Simulation summary

At the PBE+U level, Cs3TmFe2O6 (Pnnm) shows a conventional cell volume (Z = 2) of 510.5 Å³.